Formula; Symmetry; Case; Functional; Defect emission linewidth (FWHM) at room temperature [eV]
MgZnSn2As4; I-4; Cu on Zn's site; the study of a defect (r2SCAN+rVV10, along one configuration coordinate); 0.13